compound, space group, system, functional, remark, result
PaRb2Te4U, "P2/m, No. 10", -, r2SCAN+rVV10, -, states at Fermi level with spin-orbit coupling 0.37 per eV per atom
BiScTe3, "R3m, No. 160", self-trapped hole polaron, r2SCAN+rVV10, no self-trapped carrier was found, trapping energy 0.00 eV
AsB5P2Sb2, "P1, No. 1", P1 order with 56% unlike pairs, DFT (PBEsol), -, mean electron mass 0.29 m_e
CaPd2Ge2, I4/mmm, -, DFT (r2SCAN), -, states at the Fermi level per eV per atom of its element (Ca 3d) 0.41; states at the Fermi level per eV per atom of its element (Pd 4d) 0.36; states at the Fermi level per eV per atom of its element (Ge 4s) 0.050; states at the Fermi level per eV per atom of its element (Ge 4p) 0.52